Calculated properties

compound	space group	method	result
ordered Hg<sub>0.5</sub>Zn<sub>0.5</sub>S	P3m1	r2SCAN shifted to the HSE06 gap	long-wavelength refractive index 2.53; electronic dielectric constant 6.40; index of refraction at 589 nm 2.72; long-wavelength birefringence 0.101; birefringence (λ = 589 nm) 0.319; energy at which direct absorption first reaches 1 per micrometre 1.46 eV
AmI<sub>3</sub>O<sub>9</sub>	P2<sub>1</sub>/c	r2SCAN shifted to the HSE06 gap	long-wavelength refractive index 1.94; electronic dielectric constant 3.78; index of refraction at 589 nm 1.98; long-wavelength birefringence 0.087; birefringence (λ = 589 nm) 0.094; Abbe no. 37
Na<sub>3</sub>Sm<sub>3</sub>HfS<sub>8</sub>	R-3m	r2SCAN shifted to the HSE06 gap	long-wavelength refractive index 2.28; electronic dielectric constant 5.19; index of refraction at 589 nm 2.41; long-wavelength birefringence 0.176; birefringence (λ = 589 nm) 0.225; Abbe no. 12
CsBiGeCl6	P312	r2SCAN shifted to the HSE06 gap+SOC	long-wavelength refractive index 1.90; electronic dielectric constant 3.61; index of refraction at 589 nm 1.98; long-wavelength birefringence 0.018; birefringence (λ = 589 nm) 0.025; Abbe no. 15
K2SrPa2O7	I4/mmm	r2SCAN shifted to the HSE06 gap	long-wavelength refractive index 1.83; electronic dielectric constant 3.35; index of refraction at 589 nm 1.86; long-wavelength birefringence 0.056; birefringence (λ = 589 nm) 0.058; Abbe no. 40
SrFeO<sub>2</sub>I	C2/m	r2SCAN+U shifted to the HSE06 gap	long-wavelength refractive index 1.93; electronic dielectric constant 3.72; index of refraction at 589 nm 2.00; long-wavelength birefringence 0.107; birefringence (λ = 589 nm) 0.124; energy at which direct absorption first reaches 1 per micrometre 3.30 eV
C<sub>8</sub>H<sub>10</sub>N<sub>6</sub>O<sub>2</sub>	P2<sub>1</sub>/c	r2SCAN+rVV10 shifted to the HSE06 gap	long-wavelength refractive index 1.79; electronic dielectric constant 3.21; index of refraction at 589 nm 1.84; long-wavelength birefringence 0.599; birefringence (λ = 589 nm) 0.685; Abbe no. 21
C11H11ClFeSi	Cc	r2SCAN+rVV10 shifted to the HSE06 gap	long-wavelength refractive index 1.76; electronic dielectric constant 3.09; index of refraction at 589 nm 1.78; long-wavelength birefringence 0.054; birefringence (λ = 589 nm) 0.066; Abbe no. 41
K<sub>5</sub>SbO<sub>4</sub>F<sub>2</sub>	Amm2	r2SCAN shifted to the HSE06 gap	long-wavelength refractive index 1.54; electronic dielectric constant 2.37; index of refraction at 589 nm 1.56; long-wavelength birefringence 0.004; birefringence (λ = 589 nm) 0.005; Abbe no. 40
BiMgO2F	P4mm	r2SCAN shifted to the HSE06 gap+SOC	long-wavelength refractive index 1.97; electronic dielectric constant 3.88; index of refraction at 589 nm 2.03; long-wavelength birefringence 0.161; birefringence (λ = 589 nm) 0.180; Abbe no. 21
BaAu2SnS4	C2221	r2SCAN+rVV10 shifted to the HSE06 gap	long-wavelength refractive index 2.65; electronic dielectric constant 7.00; index of refraction at 589 nm 2.97; long-wavelength birefringence 0.257; birefringence (λ = 589 nm) 0.324; energy at which direct absorption first reaches 1 per micrometre 1.87 eV
BaGa<sub>2</sub>ZrCl<sub>8</sub>	P2/m	r2SCAN+rVV10 shifted to the HSE06 gap	long-wavelength refractive index 1.97; electronic dielectric constant 3.88; index of refraction at 589 nm 2.07; long-wavelength birefringence 0.178; birefringence (λ = 589 nm) 0.269; Abbe no. 11
CsInSnI<sub>4</sub>	I4mm	r2SCAN+rVV10 shifted to the HSE06 gap	long-wavelength refractive index 2.53; electronic dielectric constant 6.40; index of refraction at 589 nm 2.64; long-wavelength birefringence 0.295; birefringence (λ = 589 nm) 0.099; energy at which direct absorption first reaches 1 per micrometre 1.23 eV
LiPbInCl6	P-31c	r2SCAN+rVV10 shifted to the HSE06 gap	long-wavelength refractive index 1.92; electronic dielectric constant 3.68; index of refraction at 589 nm 1.97; long-wavelength birefringence 0.002; birefringence (λ = 589 nm) 0.002; Abbe no. 24
PuGeF<sub>7</sub>	P2<sub>1</sub>	r2SCAN shifted to the HSE06 gap	long-wavelength refractive index 1.48; electronic dielectric constant 2.20; index of refraction at 589 nm 1.49; long-wavelength birefringence 0.018; birefringence (λ = 589 nm) 0.021; Abbe no. 62
C10H10N4O2	C2/c	r2SCAN+rVV10 shifted to the HSE06 gap	long-wavelength refractive index 1.78; electronic dielectric constant 3.17; index of refraction at 589 nm 1.83; long-wavelength birefringence 0.349; birefringence (λ = 589 nm) 0.411; Abbe no. 19